Calculated properties

r2SCAN+rVV10 gives SnSb₂Te₄(0001) (R3̄m) on TlCl(110) (Pm3̄m) an ideal work of separation (W_sep) of 0.29 J/m², a shortest interfacial contact distance of 3.49 Å and a dipole-induced potential shift at the interface of -0.16 eV.
r2SCAN+rVV10 predicts that Nb₂GaC(0001) (P6₃/mmc) on Zr₅Ge₃(0001) (P6₃/mcm) has an ideal work of separation (W_sep) of 4.15 J/m², a shortest interfacial contact distance of 2.71 Å and a work function of the film minus that of the substrate of 0.813 eV.
r2SCAN+rVV10 predicts that Ir(111) (Fm3̄m) on CuAu₃(111) (Pm3̄m) has an ideal work of separation (W_sep) of 3.79 J/m², a shortest interfacial contact distance of 2.70 Å and a work function of the film minus that of the substrate of 0.367 eV.
r2SCAN+rVV10 predicts that Al(110) (Fm3̄m) on BaBiO₃(101̄) (C2/m) (remark: this method failed a lab check: work of separation) has an ideal work of separation (W_sep) of 3.12 J/m².
r2SCAN+rVV10 gives P21/m Zn3Mo2O9(001) on Pnma GeSe(100) an ideal work of separation (W_sep) of 0.338 J/m², a shortest interfacial contact distance of 2.32 Å and a dipole-induced potential shift at the interface of -0.0918 eV.
r2SCAN+rVV10 gives P213 PdGa(110) on P4/mmm MnAl(001) an ideal work of separation (W_sep) of 3.09 J/m², a shortest interfacial contact distance of 2.46 Å and a work function of the film minus that of the substrate of 0.77 eV.
r2SCAN+rVV10 gives P-3m1 Co2AlSi2(01-11) on I4/mmm BaO2(001) (remark: this method failed a lab check: work of separation) an ideal work of separation (W_sep) of 2.38 J/m².
r2SCAN+rVV10 predicts that TiO₂(100) (P4₂/mnm) on Zn₂V₂O₇(111) (C2/m) has an ideal work of separation (W_sep) of 1.22 J/m², a shortest interfacial contact distance of 1.96 Å and a dipole-induced potential shift at the interface of 0.444 eV.
r2SCAN+rVV10 gives Cd(0001)/N-terminated ε-TaN-structured TaN(112̄1) a separation work of 1.28 J/m², a metal–substrate work of adhesion W_a (not exceeding 2σ_metal) of 0.919 J/m², an equilibrium contact angle of 0 deg and an interface spacing of 2.06 Å.
r2SCAN+rVV10 predicts that V₂GaC(0001) (P6₃/mmc) on Au(111) (Fm3̄m) has an ideal work of separation (W_sep) of 4.44 J/m², a shortest interfacial contact distance of 2.75 Å and a work function of the film minus that of the substrate of -0.39 eV.
r2SCAN+rVV10 gives Sn(100)/PdSi(111) a separation work of 1.53 J/m², a metal–substrate work of adhesion W_a (not exceeding 2σ_metal) of 1.19 J/m², an equilibrium contact angle of 0 deg and an interface spacing of 1.79 Å.
r2SCAN+rVV10 gives CuBr(110) (F4̄3m) on AlGaAs₂(112) (P4̄m2) [zincblende (110)], coincidence cell 2 an ideal work of adhesion of 0.99 J/m², a shortest interfacial contact distance of 2.28 Å and a dipole-induced energy shift at the interface of -0.11 eV.
r2SCAN+rVV10 gives Nd₂O₂Se(0001) (P3̄m1) on Bi₂Te₂Se(0001) (R3̄m) an ideal work of separation (W_sep) of 0.30 J/m², a shortest interfacial contact distance of 3.17 Å and a dipole-induced potential shift at the interface of 0.00 eV.
r2SCAN+rVV10 predicts that WN(0001) (P6̄m2) on Fe₂B(101) (I4/mcm) has an ideal work of separation (W_sep) of 5.97 J/m², a shortest interfacial contact distance of 2.24 Å and a work function of the film minus that of the substrate of 1.04 eV.
r2SCAN+rVV10 predicts that TaO₂(100) (P4₂/mnm) on Cu₂SnTe₃(101) (Imm2) has an ideal work of separation (W_sep) of 0.44 J/m², a shortest interfacial contact distance of 2.14 Å and a work function of the film minus that of the substrate of 0.21 eV.
r2SCAN+rVV10 gives Pd(111)/Ta₂O₅(100) (remark: this method failed a lab check: a work of adhesion's change between two substrates) a separation work of 1.03 J/m², a metal–substrate work of adhesion W_a (not exceeding 2σ_metal) of 1.03 J/m² and an equilibrium contact angle of 117 deg.
r2SCAN+rVV10 predicts that PbTiO₃(210) (P4mm) on Ba₂PbO₄(001) (I4/mmm) has an ideal work of separation (W_sep) of 1.74 J/m², a shortest interfacial contact distance of 1.85 Å and a dipole-induced potential shift at the interface of 2.49 eV.
r2SCAN+rVV10 gives LaMg₃(111) (Fm3̄m) on Ir(111) (Fm3̄m) an ideal work of separation (W_sep) of 4.04 J/m², a shortest interfacial contact distance of 2.61 Å and a work function of the film minus that of the substrate of -1.77 eV.
r2SCAN+rVV10 predicts that V₅Si₃(110) (I4/mcm) on CaO(100) (Fm3̄m), coincidence cell 2 (remark: this method failed a lab check: work of separation) has an ideal work of separation (W_sep) of 1.42 J/m².
r2SCAN+rVV10 predicts that KCl(110) (Fm3̄m) on Ga₂AsP(112) (P4̄m2) [zincblende (110)] has an ideal work of separation (W_sep) of 0.31 J/m², a shortest interfacial contact distance of 2.32 Å and a dipole-induced potential shift at the interface of -1.14 eV.
r2SCAN+rVV10 gives Fm-3m Al(110) on P212121 GeF2(011), fit 3 (remark: this method failed a lab check: work of separation) an ideal work of separation (W_sep) of 1.23 J/m².
r2SCAN+rVV10 predicts that MgTiO₃(011̄2) (R3̄) on CaF₂(110) (Fm3̄m) has an ideal work of separation (W_sep) of 1.06 J/m², a shortest interfacial contact distance of 1.96 Å and a dipole-induced potential shift at the interface of 1.15 eV.
r2SCAN+rVV10 gives Ag₂GeO₃(001) (P2₁2₁2₁) on KAuO₂(011) (Pmmm) an ideal work of separation (W_sep) of 1.25 J/m², a shortest interfacial contact distance of 2.21 Å and a dipole-induced potential shift at the interface of 1.37 eV.
r2SCAN+rVV10 predicts that Ru(0001)/HfN(110) has a separation work of 4.17 J/m², a metal–substrate work of adhesion W_a (not exceeding 2σ_metal) of 4.17 J/m², an equilibrium contact angle of 73 deg and an interface spacing of 2.13 Å.
r2SCAN+rVV10 gives TiIr₃(111) (Pm3̄m) on Sr₃V₂O₈(0001) (R3̄m) (remark: this method failed a lab check: work of separation) an ideal work of separation (W_sep) of 1.19 J/m².
r2SCAN+rVV10 gives Pm-3m PrHg(110) on F-43m BAs(110) (remark: this method failed a lab check: work of separation) an ideal work of separation (W_sep) of 1.81 J/m².
r2SCAN+rVV10 predicts that RuAl(100) (Pm3̄m) on Si₃Ge(110) (P4̄m2) [diamond structure (100)] (remark: this method failed a lab check: work of separation) has an ideal work of separation (W_sep) of 5.82 J/m².
r2SCAN+rVV10 gives Al(100) (Fm3̄m) on TiPtGe(100) (F4̄3m) (remark: this method failed a lab check: work of separation) an ideal work of separation (W_sep) of 2.74 J/m².
r2SCAN+rVV10 predicts that CuGaS₂(101) (I4̄2d) on In₂Ge₂O₇(010) (C2/m) has an ideal work of separation (W_sep) of 0.84 J/m², a shortest interfacial contact distance of 1.94 Å and a dipole-induced potential shift at the interface of 0.04 eV.
r2SCAN+rVV10 gives F-43m ScPtSb(110) on P42/m PdS(101) an ideal work of separation (W_sep) of 2.22 J/m², a shortest interfacial contact distance of 2.51 Å and a dipole-induced potential shift at the interface of -1.13 eV.
r2SCAN+rVV10 predicts that Co(0001)/Y₂SiO₅(001) (remark: this method failed a lab check: a work of adhesion's change between two substrates) has a separation work of 1.05 J/m², a metal–substrate work of adhesion W_a (not exceeding 2σ_metal) of 1.05 J/m² and an equilibrium contact angle of 126 deg.
r2SCAN+rVV10 gives Pm-3n Nb3Ge(111) on Pm-3m Sr3SnO(111), fit 3 an ideal work of separation (W_sep) of 2.38 J/m², a shortest interfacial contact distance of 3.03 Å and a work function of the film minus that of the substrate of 0.998 eV.